First-principles data

We ran r²SCAN+rVV10 on Bi2In4S9 (P21/m) and found that its vibrational entropy (50 K) is 80 J/(mol K), its vibrational entropy (100 K) is 194 J/(mol K), its vibrational entropy (200 K) is 384 J/(mol K), its vibrational entropy (298 K) is 516 J/(mol K), its vibrational entropy (600 K) is 766 J/(mol K) and its vibrational entropy (1000 K) is 956 J/(mol K).
When yttrium tungsten nitride (YWN3) (#63) is calculated with r2SCAN, the isochoric heat capacity (50 K) is 15.5 J/(mol K), the isochoric heat capacity (100 K) is 40.0 J/(mol K), the isochoric heat capacity (200 K) is 72.5 J/(mol K), the isochoric heat capacity (298 K) is 91.0 J/(mol K), the isochoric heat capacity (600 K) is 113.0 J/(mol K) and the isochoric heat capacity (1000 K) is 120.0 J/(mol K).
When barium strontium plutonium oxide (Ba4SrPu3O12) (#229) is calculated with r2SCAN, the energy above hull is 37 meV/atom, the cohesive energy is 5.86 eV/atom, the states at Fermi level is 0.75 per eV per atom, the unenhanced Sommerfeld coefficient is 35.4 mJ/(mol K²), the density is 7.55 g/cm³ and the formation energy with spin-orbit coupling is -3.214 eV/atom.
We ran PET-MAD corrected by r²SCAN, by thermodynamic integration on zirconium molybdenum nitride (ZrMoN) (#129) and found that its heat of fusion by a potential corrected by DFT is 202.8 kJ/mol, its change of volume on melting by a potential corrected by DFT is 14.3 % and its melting point is 3011 K.
When ordered ScZr0.5Ti0.5Cu4 (#139) is calculated with PBEsol+DMFT, the electronic heat capacity coefficient γ is 13.110 mJ/(mol K²).
We ran r2SCAN on Zn2Ga intermetallic (#227) and found that its energy above hull is 139 meV/atom, its cohesive energy is 1.79 eV/atom, its states at Fermi level is 0.28 per eV per atom, its unenhanced Sommerfeld coefficient is 1.98 mJ/(mol K²) and its density is 6.93 g/cm³.
When ordered Hf1.5Ti0.5CSb (#156) is calculated with r2SCAN, the energy above hull is 36 meV/atom, the cohesive energy is 6.32 eV/atom, the states at Fermi level is 0.49 per eV per atom, the unenhanced Sommerfeld coefficient is 4.64 mJ/(mol K²), the density is 10.55 g/cm³ and the formation energy with spin-orbit coupling is -0.805 eV/atom.
When amorphous Mg54Ti21Fe18Ni7 is calculated with r2SCAN (remark: a learned potential made the glass; the alloy has partly unmixed), the vibrational entropy at 300 K is 3.76 k_B per atom and the zero-point energy is 34.7 meV/atom.
We ran r2SCAN on Mg2Ag6Sn intermetallic (#12) and found that its energy above hull is 18 meV/atom, its cohesive energy is 2.75 eV/atom, its states at Fermi level is 0.25 per eV per atom, its unenhanced Sommerfeld coefficient is 5.31 mJ/(mol K²), its density is 8.25 g/cm³ and its formation energy with spin-orbit coupling is -0.098 eV/atom.
We ran r²SCAN, harmonic on thorium nickel carbide (Th2NiC) (#63) and found that its ratio of the lowest phonon gap's upper edge to its lower (1 if there is no gap) by r2SCAN is 1.43, its zero-point energy by r2SCAN is 29.3 meV per atom and its vibrational entropy at 298 K by r2SCAN is 149.6 J/(mol K).
We ran r²SCAN, harmonic, at constant volume on Ta5Si3N (P63/mcm) and found that its harmonic heat capacity at 298 K by r2SCAN is 193.5 J/(mol K).
When MgInGa intermetallic (#216) is calculated with r2SCAN, the energy above hull is 0.0 meV/atom, the cohesive energy is 2.46 eV/atom, the states at Fermi level is 0.20 per eV per atom, the unenhanced Sommerfeld coefficient is 1.41 mJ/(mol K²) and the density is 5.12 g/cm³.
When cobalt rhodium arsenide (Co3RhAs4) (#6) is calculated with r2SCAN, the energy above hull is 56 meV/atom, the cohesive energy is 4.15 eV/atom, the states at Fermi level is 0.30 per eV per atom, the unenhanced Sommerfeld coefficient is 5.68 mJ/(mol K²) and the density is 8.67 g/cm³.
When alpha-ThC2 is calculated with r2SCAN, the energy above hull is 0.0 meV/atom, the cohesive energy is 7.45 eV/atom, the states at Fermi level is 0.34 per eV per atom, the unenhanced Sommerfeld coefficient is 2.37 mJ/(mol K²), the density is 9.05 g/cm³ and the formation energy with spin-orbit coupling is -0.386 eV/atom. As measured, it has a cohesive energy of 7.35 eV per atom (monoclinic, atomization energy from thermochemical data at 298 K), a density of 8.96 g/cm³ (monoclinic) and a formation enthalpy of -117.2 kJ/mol (monoclinic, 298 K).
We ran r2SCAN on magnesium hafnium oxide (Mg2HfO4) (#12) and found that its isochoric heat capacity (50 K) is 14.7 J/(mol K), its isochoric heat capacity (100 K) is 44.8 J/(mol K), its isochoric heat capacity (200 K) is 98.7 J/(mol K), its isochoric heat capacity (298 K) is 129.5 J/(mol K), its isochoric heat capacity (600 K) is 161.0 J/(mol K) and its isochoric heat capacity (1000 K) is 169.4 J/(mol K).
We ran r²SCAN+rVV10 on SrCoB (P4/nmm) and found that its energy above hull is 14 meV/atom, its cohesive energy is 4.63 eV/atom, its states at Fermi level is 0.22 per eV per atom, its unenhanced Sommerfeld coefficient is 1.59 mJ/(mol K²) and its density is 4.55 g/cm³.
When Rb3Cu2Br2Cl5 (#139) is calculated with r²SCAN+rVV10, the energy above hull is 17 meV/atom, the cohesive energy is 3.17 eV/atom, the states at Fermi level is 0.20 per eV per atom, the unenhanced Sommerfeld coefficient is 5.8 mJ/(mol K²) and the density is 3.87 g/cm³.
We ran r2SCAN on Ni2Rh2Zn (C2/m) and found that its energy above hull is 66 meV/atom, its cohesive energy is 4.44 eV/atom, its states at Fermi level is 0.82 per eV per atom, its unenhanced Sommerfeld coefficient is 9.70 mJ/(mol K²) and its density is 10.35 g/cm³.
When Sc4Sn2CN (#164) is calculated with r2SCAN, the energy above hull is 19 meV/atom, the cohesive energy is 5.48 eV/atom, the states at Fermi level is 0.40 per eV per atom, the unenhanced Sommerfeld coefficient is 7.52 mJ/(mol K²), the density is 5.24 g/cm³ and the formation energy with spin-orbit coupling is -1.097 eV/atom.
We ran r2SCAN on PaSc2Fe2 (Immm) and found that its energy above hull is 61 meV/atom, its cohesive energy is 4.79 eV/atom, its states at Fermi level is 0.56 per eV per atom, its unenhanced Sommerfeld coefficient is 6.60 mJ/(mol K²), its density is 8.01 g/cm³ and its formation energy with spin-orbit coupling is -0.041 eV/atom.
We ran r²SCAN+rVV10 on barium lanthanum copper sulfide (BaLaCuS3) (#62) and found that its vibrational entropy (50 K) is 25.2 J/(mol K), its vibrational entropy (100 K) is 74.4 J/(mol K), its vibrational entropy (200 K) is 154.8 J/(mol K), its vibrational entropy (298 K) is 208.8 J/(mol K), its vibrational entropy (600 K) is 310.2 J/(mol K) and its vibrational entropy (1000 K) is 385.8 J/(mol K).
When ZrVS2Se2 (P-6m2) is calculated with PBEsol+DMFT, the electronic heat capacity coefficient γ is 22.020 mJ/(mol K²).
When amorphous Hf59Ti41 oxide is calculated with r²SCAN+rVV10 (remark: a learned potential made the glass), the vibrational entropy at 300 K is 2.27 k_B per atom and the zero-point energy is 70.9 meV/atom.
When AlSnAsO4 (#26) is calculated with PET-MAD, harmonic, on a structure that the potential relaxed and DFT didn't, the ratio of the lowest phonon gap's upper edge to its lower (1 if there is no gap) by a learned potential is 1, the zero-point energy by a learned potential is 68.1 meV per atom and the vibrational entropy at 298 K by a learned potential is 135.8 J/(mol K).